Simulation summary

According to r²SCAN+rVV10, Cs2Rb2TeSe [P4mm] has a splitting of the top two valence bands of 0.00 eV.

According to r²SCAN+rVV10 shifted to the HSE06 gap, Rb2NaGaCl6 [P-3m1] has a long-wavelength refractive index of 1.67, a high-frequency dielectric constant of 2.78, a refractive index n (λ = 589 nm) of 1.69, an optical birefringence (λ → ∞) of 0.005, a birefringence at 589 nm of 0.006 and an Abbe's number of 43.

At the r2SCAN meta-GGA level, Li3Pd4Sb [I4/mmm] shows an ω_p of 5.19 eV, a √⟨v_F²⟩ of 7.41 ×10⁵ m/s, a product of electrical resistivity ρ and carrier mean free path λ of 14.5 ×10⁻¹⁶ Ω m², a smallest intraband plasma frequency of 4.93 eV, a highest plasma frequency ω_p in any direction of 5.32 eV and a product of resistivity and electron mean free path along the most favourable axis of 13.1 ×10⁻¹⁶ Ω m².

According to optB88-vdW, GeHfY [P4/nmm] has a mean density of states in a window of roughly ±0.2 eV centred on E_F of 0.777 states/eV per atom.

At the B3PW91 level, Ga2STe [P-3m1] (P-3m1 ordering, 17% unlike pairs) shows a computed band-gap energy of 1.09 eV.

According to PET-MAD-S 1.6 (machine-learned potential), magnesium boron nitride [P4/mmm] has a lowest zone-centre optic mode frequency (negative when imaginary) of 157.4 1/cm, a mean phonon thermal conductivity κ_ph at a temperature of 300 K of 17.84 W/m·K, a lattice thermal conductivity perpendicular to the c axis at 300 K of 20.48 W/m·K, a c-axis lattice thermal conductivity at 300 K of 12.56 W/m·K and an orientation-averaged phonon thermal conductivity at 300 K for isotopically pure material of 18.59 W/m·K.

According to r2SCAN meta-GGA, Zr3Rh2In3 [P-62m] has an unscreened Drude ħω_p of 3.48 eV, a smallest eigenvalue of the unscreened plasma frequency tensor of 2.55 eV, a lowest plasmon energy of 14.14 eV, a −ε_1/ε_2 at 633 nm of 0.00, a solar absorptance of an opaque sample of 42 % and a daylight transmission at 10 nm thickness of 21 %.

At the r2SCAN meta-GGA level, CaF6Ga [Fm-3m] shows an unscreened Drude ħω_p of 1.10 eV, a lowest plasmon energy of 1.15 eV, an optical transparency window width ΔE above the plasmon of 8.64 eV, a solar absorptance of an opaque sample of 84 %, a daylight transmission at 10 nm thickness of 99 % and a mean ε2 over 800–2500 nm (interband only, no Drude term) of 0.96.

At the r2SCAN meta-GGA level, CdSnAs2 [Cm] shows a mean distance d_avg of the 4 nearest atoms from the Cd site of 2.627 angstrom.

At the r²SCAN+rVV10 shifted to the HSE06 gap level, C13H9N2O3ReS [P-1] shows a long-wavelength refractive index of 1.99, a high-frequency dielectric constant of 3.95, a refractive index n (λ = 589 nm) of 2.10, an optical birefringence (λ → ∞) of 0.296, a birefringence at 589 nm of 0.352 and a direct absorption edge (α = 1 μm⁻¹) of 2.52 eV.

At the r²SCAN+rVV10 level, trigonal La2O2Se (01-11) on hexagonal LaSeF (10-10) shows a work of separation W_sep of 0.600 J/m^2, a shortest nearest-neighbour distance across the interface of 2.43 angstrom and an interface dipole potential of -0.125 eV.

At the r2SCAN meta-GGA level, MoNiPtRh [I-4m2] shows an average net Bader charge per Mo atom of 1.08 e, an average net Bader charge per Ni atom of 0.03 e, an average net Bader charge per Rh atom of -0.33 e and an average net Bader charge per Pt atom of -0.78 e.